At the r2SCAN+D3(BJ) level, Ti3SSe3Te2 (space group P3m1) shows a conventional cell volume of 209.2 Å³, a number of formula units Z of 1 and a volume per atom of 23.25 Å³.
At the PET-OMAD-S (machine-learned potential) level, ZrGeSi4N8 (space group R3m) shows a conventional cell volume (hexagonal axes, Z = 3) of 398.3 Å³.
According to PET-MAD-S 1.6 (machine-learned potential), AuIrRb4C4 (space group P-3m1) has a conventional cell volume (10 atoms) of 262.1 Å³.
At the r²SCAN level, ZrSiGe (space group Pm) shows a conventional cell volume of 104.9 Å³, a number of formula units Z of 2 and a volume per atom of 17.49 Å³.